DFT results

Task: estimate the r2SCAN result for Zr₄AlC₂P (space group P6̄m2).
Answer: shear modulus 103 GPa, Young's modulus 250 GPa, Poisson ratio 0.22, density 5.58 g/cm³, hydrostatic bulk modulus 147 GPa and universal anisotropy index 0.04

Q: What does r2SCAN give for HfNi₄P₂ (space group P4₂/mnm)?
A: The shear modulus is 87 GPa and the Young's modulus is 230 GPa.

Task: estimate the r2SCAN result for LiAg2Al (space group Fm-3m).
Answer: shear modulus 36.7 GPa, Young's modulus 95.9 GPa, Poisson ratio 0.31, density 6.68 g/cm³, hydrostatic bulk modulus 82.3 GPa and universal anisotropy index 2.2

Task: estimate the r2SCAN result for Y₂Sc₄Sn₃O₂ (space group I4/mmm).
Answer: shear modulus 55.1 GPa, Young's modulus 137 GPa, Poisson ratio 0.24, density 5.33 g/cm³, hydrostatic bulk modulus 87.5 GPa and universal anisotropy index 0.33

Task: estimate the r2SCAN result for K₃PtH₅ (space group P4/mbm).
Answer: shear modulus 10.7 GPa, Young's modulus 27.2 GPa, Poisson ratio 0.27, density 3.41 g/cm³, hydrostatic bulk modulus 19.5 GPa and universal anisotropy index 0.29

Task: estimate the r2SCAN result for Ta3V3Ir2 (space group R32).
Answer: shear modulus 130 GPa, Young's modulus 334 GPa, Poisson ratio 0.28, density 14.7 g/cm³, hydrostatic bulk modulus 255 GPa and universal anisotropy index 0.33

Q: What does r2SCAN+rVV10 give for Cu₃FeS₈ (space group R3̄)?
A: The shear modulus is 60 GPa and the Young's modulus is 152 GPa.

Q: What does r2SCAN give for Sr₅CaMg₆ (space group Immm)?
A: The shear modulus is 12.9 GPa, the Young's modulus is 32.2 GPa, the Poisson ratio is 0.25, the density is 2.40 g/cm³, the hydrostatic bulk modulus is 21.4 GPa and the universal anisotropy index is 2.4.